{"compound": "monoclinic HfO₂", "system": "C–Li defect pair (C_{O}–Liᵢ)", "method": "PBE0", "trap level E_t − E_v (+/0) [eV]": 3.02, "trap level E_t − E_v (0/-) [eV]": 3.22}
{"compound": "BaCuNiF₇ (barium copper nickel fluoride)", "space_group": "C2, monoclinic", "method": "r2SCAN+U", "formation energy [eV per atom]": -2.68}
{"compound": "NaInSe₂(101̄4) [R3̄m] covered by TaP(103) [I4₁md]", "method": "r2SCAN+rVV10", "remark": "this method failed a lab check: work of separation", "work of separation [J m⁻²]": 0.65}
{"compound": "YTa₃O₉ (yttrium tantalum oxide)", "space_group": "P2₁/m, monoclinic", "method": "r2SCAN", "elastic stiffness constant C44 [GPa]": 60.8, "elastic stiffness constant C55 [GPa]": 123, "elastic stiffness constant C66 [GPa]": 73.8, "elastic stiffness constant C15 [GPa]": -0.5, "elastic stiffness constant C25 [GPa]": 14.0, "elastic stiffness constant C35 [GPa]": -4.6}
{"compound": "FrRbS₂ (francium rubidium sulfide)", "space_group": "Imm2, orthorhombic", "method": "r2SCAN+rVV10", "electron band mass [m0]": 0.62}
{"compound": "AgZnInTe₃ (silver zinc indium telluride)", "space_group": "C222₁, orthorhombic", "method": "r2SCAN+rVV10", "volume per atom [Å³ per atom]": 31.6}
{"compound": "K₂CdSiO₄", "space_group": "Pca2₁, orthorhombic", "method": "r2SCAN", "formation energy [eV per atom]": -2.22}
{"compound": "Y2NiSb", "space_group": "Amm2", "method": "r2SCAN", "density of electronic states at ε_F [per eV per atom]": 0.54}
{"compound": "Ca₂AsI", "space_group": "P3m1, trigonal", "method": "SCAN", "formation energy [eV per atom]": -1.60}
{"compound": "Rb₅KCl₆ (rubidium potassium chloride)", "space_group": "C2/m, monoclinic", "method": "r2SCAN+rVV10", "electric field gradient (EFG) V_zz at potassium nuclei [×10²¹ V/m²]": -0.049, "electric field gradient asymmetry η at the potassium nucleus": 0.34, "absolute value of the nuclear quadrupole coupling constant of potassium [MHz]": 0.071, "position of the highest-frequency peak in the potassium NQR spectrum [MHz]": 0.036}
{"compound": "inverse Heusler Ti₂FeGa", "space_group": "F4̄3m, cubic", "method": "TM", "electronic density of states near the Fermi level (within about 0.2 eV) [states/eV per atom]": 1.676, "Fermi velocity averaged over the Fermi surface [10⁵ m/s]": 1.504}
{"compound": "C₃H₈MnN₂O₆", "space_group": "Pna2₁, orthorhombic", "method": "r2SCAN+U+rVV10", "m_h* (∥ b) [m0]": 49}
{"compound": "VO(AsO₄)", "space_group": "P2₁/c, monoclinic", "method": "HSE06", "calculated smallest direct band-gap energy E_g,dir [eV]": 3.83, "calculated energy gap including spin-orbit interaction [eV]": 3.80}
{"compound": "Fe5Si7", "space_group": "I4mm", "system": "-2% biaxial strain in the (001) plane", "method": "PBEsol", "out-of-plane strain ε_⊥ for the (001) orientation [%]": 2.447}
{"compound": "LaPt₂Sn intermetallic", "space_group": "P6₃/mmc, hexagonal", "method": "r2SCAN", "interband ε_2 at 3 eV": 10, "interband ε_2 at 5 eV": 8.6}
{"compound": "Sc₃Ga intermetallic", "space_group": "Pm3̄m, cubic", "method": "LDA", "remark": "doubtful: it includes the strain energy of another functional's geometry", "formation energy [eV per atom]": -0.34}
{"compound": "Ag₄Al₅ intermetallic", "space_group": "P1̄, triclinic", "method": "HSE06", "electronic density of states near the Fermi level (within about 0.2 eV) [states/eV per atom]": 0.257}
{"compound": "HfSeH₂", "space_group": "R3̄m, rhombohedral", "method": "r2SCAN+rVV10", "formation energy [eV per atom]": -0.87}
{"compound": "sulphotsumoite (Bi₃Te₂S)", "method": "r2SCAN + SOC", "remark": "The undoped crystal's own electrons and holes change the coefficient by 10 μV/K or more up to 10¹⁹ per cm³ at 300 K, up to 10²⁰ at 600 K and up to 10²⁰ at 900 K, and the second set's often at heavier doping and lower temperature too. Those values hang on the gap, and on giving electrons and holes the same relaxation time. r2SCAN usually makes a gap too narrow. HSE06 gives these bands a gap of 0.04 eV", "undoped electrical conductivity over relaxation time along the a axis at 300 K [×10¹⁸ per Ω m s]": 3.0, "undoped electrical conductivity over relaxation time along the a axis at 600 K [×10¹⁸ per Ω m s]": 8.4, "undoped electrical conductivity over relaxation time along the a axis at 900 K [×10¹⁸ per Ω m s]": 13}
{"compound": "CaAl₂Cl₈ (calcium aluminum chloride)", "space_group": "I4₁/acd, tetragonal", "method": "r2SCAN+rVV10", "∂E_g/∂p [meV/GPa]": 67.4, "calculated band gap volume deformation potential [eV]": -1.04, "calculated logarithmic volume derivative of the minimum direct bandgap [eV]": -1.11, "B [GPa]": 15.4}
{"compound": "K₃TaF₈ (potassium tantalum fluoride)", "space_group": "P6₃mc, hexagonal", "method": "r2SCAN", "calculated energy band gap [eV]": 4.40}
{"compound": "Ba₂FeAs₂ (barium iron arsenide)", "space_group": "Ibam, orthorhombic", "method": "r2SCAN+rVV10", "maximum local spin magnetic moment μ_spin within a sphere [μ_B]": 3.20}
{"compound": "Nb₃Se₄(101̄0) [P6₃/m] covered by MnPt(110) [P4/mmm]", "method": "r2SCAN+rVV10", "work of separation [J m⁻²]": 1.66, "smallest cross-interface atomic separation [Å]": 2.56, "contact potential difference [eV]": 0.951}
{"compound": "Sr₂AgBi intermetallic", "space_group": "Fm3̄m, cubic", "method": "r2SCAN+rVV10 shifted to the HSE06 gap", "coefficient of direct absorption for 589 nm light [per μm]": 34, "η_max of an ideal 0.5 μm thick solar cell (direct transitions only) [%]": 0.1}